Simulation summary

## (010)-oriented NaAgCo2O4 surface [C2/m], 5.7 Å thick film
GGA-PBE results
remark: doubtful: the cell isn't fully relaxed
calculated band gap: 0.2 eV